DFT results

ZnCo2Zr2 [Immm] by DFT-r2SCAN → Curie Weiss temperature 234 K
Co6MoV [P-6m2] by DFT-r2SCAN → Curie Weiss temperature -646 K